compound  symmetry  theory  unit-cell volume (12 atoms) [Å³]
Mg2HgSTe2  Imm2  PET-OMat-S (machine-learned potential)  376.1